Calculated properties

Compound, Space group, System, Theory, Remark, Result
ordered Mg0.5Zn0.5S, "P-4m2, tetragonal", -0.75% (001) biaxial strain, LDA, -, "energy relative to the unstrained cell 0.580 meV/atom; mean in-plane stress, positive in tension -0.582 GPa"
Ga2At3, I41/amd, +1.5% biaxial strain in the (110) plane, PET-MAD-S 1.6 (machine-learned potential), -, "energy relative to the unstrained cell 1.261 meV/atom; mean in-plane stress, positive in tension 0.353 GPa"
fcc Ar, -, -0.8% (111) biaxial strain, PET-OMat-S+D3(BJ) (machine-learned potential), -, "energy relative to the unstrained cell 0.163 meV/atom; mean in-plane stress, positive in tension -0.075 GPa"
Al2In3N2P3, "R3m, rhombohedral", [1-100] axis strained uniaxially by -1.2%, r²SCAN, -, "energy relative to the unstrained cell 0.903 meV/atom; uniaxial stress, positive in tension -1.372 GPa"
NiIn4Ag, P4/mmm, +1.5% biaxial strain in the (001) plane, MACE-MPA-0 (machine-learned potential), -, "energy relative to the unstrained cell 2.014 meV/atom; mean in-plane stress, positive in tension 0.987 GPa"
Co4P4Se3S, "R3, rhombohedral", "ε_biax = +3% in the (11-20) plane, all other strains zero", r²SCAN, -, "energy relative to the unstrained cell 26.91 meV/atom; mean in-plane stress, positive in tension 9.559 GPa"
InAl3P4, Amm2, "+2% biaxial strain in the (100) plane, other dimensions held", GFN1-xTB (tight binding), -, "energy relative to the unstrained cell 8.716 meV/atom; mean in-plane stress, positive in tension 2.942 GPa"
CuAu2Pd5, "I4/mmm, tetragonal", [100] axis strained uniaxially by +1.5%, SevenNet-0 (machine-learned potential), -, "energy relative to the unstrained cell 0.915 meV/atom; uniaxial stress, positive in tension 1.168 GPa"
Li2Si3O7, "Pbcm, orthorhombic", [100] axis strained uniaxially by -1.6%, PET-OMat-S (machine-learned potential), -, "energy relative to the unstrained cell 0.858 meV/atom; uniaxial stress, positive in tension -1.392 GPa"
isoferroplatinum (Pt3Fe), -, "uniaxial strain ∥ [111]: +1.6%, transverse dimensions constant", MACE-MPA-0 (machine-learned potential), not the ground state, "energy relative to the unstrained cell 4.618 meV/atom; uniaxial stress, positive in tension 6.014 GPa"
SnHgAg2S3Se, "Cm, monoclinic", [010] axis strained uniaxially by -2%, BEEF-vdW, -, "energy relative to the unstrained cell 1.286 meV/atom; uniaxial stress, positive in tension -0.746 GPa"
Mg2Hg2Se3Te, R3m, -2% biaxial strain in the (11-20) plane, PBEsol, -, "energy relative to the unstrained cell 4.761 meV/atom; mean in-plane stress, positive in tension -1.306 GPa"
D03 Fe3Si, -, [001] axis strained uniaxially by -1.6%, HISS, doubtful, "energy relative to the unstrained cell -90.77 meV/atom; uniaxial stress, positive in tension 8.291 GPa"
CsH2I, "Pmmn, orthorhombic", +2.4% (001) biaxial strain, r²SCAN, -, "energy relative to the unstrained cell 1.735 meV/atom; mean in-plane stress, positive in tension 0.347 GPa"
AlGaB2N4, "R3m, rhombohedral", -1% (0001) biaxial strain, BLYP, -, "energy relative to the unstrained cell 2.955 meV/atom; mean in-plane stress, positive in tension -5.245 GPa"
Hg2Zn2SeTe3, "P3m1, trigonal", -2.4% (10-10) biaxial strain, PBEsol, -, "energy relative to the unstrained cell 8.112 meV/atom; mean in-plane stress, positive in tension -1.859 GPa"